crystal & symmetry & method & result \\
\hline
RbNa$_{2}$ & P-3m1, no. 164 & MACE-MPA-0 (machine-learned potential) & conventional cell volume (Z = 2) 317.7 Å³; volume per atom 52.96 Å³ \\
As$_{2}$TeS$_{2}$ & P2$_{1}$/c, no. 14 & r2SCAN+rVV10 & unit cell volume (Z = 4) 518.4 Å³ \\
MgBe$_{2}$O$_{3}$ & Imm2, no. 44 & r2SCAN & conventional cell volume (Z = 2) 99.24 Å³; volume per atom 8.270 Å³ \\
Sc3Zn4Sn2 & P-62m & PBEsol & volume of the conventional unit cell 166.5 Å³; number of formula units Z 1 \\
YMg2Ag2Sn2 & R-3m & r2SCAN & conventional cell volume (hexagonal axes, 21 atoms) 461.6 Å³ \\
bcc elemental silver & - & PET-OMAD-S (machine-learned potential) & unit cell volume (2 atoms) 33.43 Å³; volume per atom 16.71 Å³ \\
NbAu$_{3}$ & P4/nmm, no. 129 & r2SCAN & cell volume (8 atoms) 142.1 Å³ \\
Zr$_{4}$CN & Cmmm, no. 65 & PBEsol & unit cell volume 194.2 Å³; number of atoms in the cell 12; volume per atom 16.18 Å³ \\
MgAl2S4 & I-42m & LDA & unit cell volume 290.7 Å³; number of formula units Z 2 \\
Y$_{3}$AgZn$_{2}$ & P4/mmm, no. 123 & r2SCAN+SOC & conventional cell volume 138.0 Å³; number of formula units Z 1 \\
Ge3STe2 & Cm & PBEsol & cell volume V 284.8 Å³; number of formula units Z 2 \\
Zn$_{3}$Fe$_{3}$(AsO$_{4}$)$_{4}$ & P2$_{1}$/c, no. 14 & r2SCAN+U & volume of the unit cell 653.1 Å³; number of formula units Z 2 \\
K$_{3}$EuV$_{2}$O$_{8}$ & P2$_{1}$/m, no. 11 & r2SCAN & cell volume V 437.9 Å³; number of atoms in the cell 28 \\
Mo$_{2}$NiCuAl$_{4}$ & Amm2, no. 38 & PET-OMat-S (machine-learned potential) & cell volume (16 atoms) 223.4 Å³ \\
ScGaO$_{3}$ & P6$_{3}$/mmc, no. 194 & PBEsol & unit-cell volume 109.3 Å³; number of formula units Z 2 \\
Gd$_{3}$ZrSbAs$_{3}$ & Pm-3m, no. 221 & r2SCAN & volume of the conventional unit cell (Z = 1) 202.5 Å³; volume per atom 25.31 Å³ \\
NiPdAuZn & Pmmm, no. 47 & PBEsol & unit cell volume 54.97 Å³; number of formula units Z 1; volume per atom 13.74 Å³ \\
YNiBi & P63/mmc & mBEEF & volume of the conventional unit cell (Z = 2) 132.6 Å³ \\
Au$_{2}$Rh$_{2}$Ge$_{2}$Se$_{7}$S & Cm, no. 8 & HSE06 & unit cell volume 588.2 Å³; number of formula units Z 2 \\
CuPt-ordered In$_{2}$PAs & - & PBE & volume of the unit cell (hexagonal axes) 333.8 Å³; number of formula units Z 3; volume per atom 27.81 Å³ \\
Y$_{3}$Te$_{4}$ & Pm-3m, no. 221 & r2SCAN+rVV10 & unit cell volume (7 atoms) 227.2 Å³; volume per atom 32.45 Å³ \\
Tl$_{2}$PbZrSe$_{4}$ & C2/c, no. 15 & r2SCAN+rVV10 & volume of the unit cell (32 atoms) 899.2 Å³ \\
TbRuGe & Pnma, no. 62 & PBE & cell volume V 228.0 Å³; number of atoms in the cell 12; volume per atom 19.00 Å³ \\
Cd$_{2}$ZnS$_{2}$Te & I-4m2, no. 119 & Stillinger-Weber (force field) & cell volume 307.0 Å³; number of atoms in the cell 12 \\
CsHgZn3As3 & Pmm2 & OFR2 & unit cell volume (Z = 1) 190.8 Å³ \\
BN (boron nitride) & P6$_{3}$mc, no. 186 & r2SCAN+D4 & volume of the unit cell (8 atoms) 46.80 Å³; volume per atom 5.850 Å³ \\
GdCu & Pm-3m & PET-OMat-S (machine-learned potential) & unit-cell volume (2 atoms) 43.08 Å³; volume per atom 21.54 Å³ \\
Ga$_{2}$CS & R3m, no. 160 & PET-MAD-S 1.6 (machine-learned potential) & conventional cell volume (hexagonal axes) 191.8 Å³; number of atoms in the cell 12; volume per atom 15.99 Å³ \\
Cr$_{8}$Rh & I4/mmm, no. 139 & r2SCAN+rVV10 & conventional cell volume 208.9 Å³; number of formula units Z 2; volume per atom 11.61 Å³ \\
MnPtTe$_{2}$ & P-3m1, no. 164 & PBE & cell volume V 89.18 Å³; number of atoms in the cell 4 \\
La$_{3}$RuTl & Pm-3m, no. 221 & r2SCAN & volume of the unit cell 162.5 Å³; number of atoms in the cell 5 \\
Ir$_{6}$Pt & C2/m, no. 12 & HSE06 & cell volume V 197.9 Å³; number of atoms in the cell 14 \\